According to PBEsol, AlB3N4 [P-43m] (+1.5% uniaxial strain along [111]) has an energy relative to the unstrained cell of 3.099 meV/atom and a uniaxial stress, positive in tension of 9.698 GPa.

At the r2SCAN level, CaPdIn2 [Cmcm] shows a quadrupole coupling size (In) of 145 MHz and a highest NQR line (In) of 23.9 MHz.